Q: What does PBEsol+D3 give for Br2La2Si (C2/m)?
A: The conventional cell volume is 310.9 Å³ and the number of atoms in the cell is 10.

Task: estimate the r²SCAN result for C2N2Nb3V (R3m).
Answer: conventional cell volume (hexagonal axes) 251.6 Å³ and number of formula units Z 3

Task: estimate the AM05 result for barium orthovanadate (Ba3V2O8) (R-3m).
Answer: conventional cell volume (hexagonal axes) 612.7 Å³ and number of atoms in the cell 39

Q: What does r2SCAN+rVV10 give for CaHfSe6Y2 (C2/m)?
A: The conventional cell volume is 1088 Å³, the number of formula units Z is 4 and the volume per atom is 27.19 Å³.

Task: estimate the PET-OMat-S (machine-learned potential) result for NiO2Rb2 (I4/mmm).
Answer: conventional cell volume (10 atoms) 235.0 Å³

Q: What does PET-OMat-S (machine-learned potential) give for MoNi5 (Cmmm)?
A: The conventional cell volume is 137.8 Å³ and the number of atoms in the cell is 12.

Task: estimate the PBEsol result for As3SeSn4 (I4/mmm).
Answer: conventional cell volume (Z = 2) 383.2 Å³

Task: estimate the MACE-MPA-0 (machine-learned potential) result for NiAgCu2 (I4/mmm).
Answer: conventional cell volume 105.8 Å³ and number of atoms in the cell 8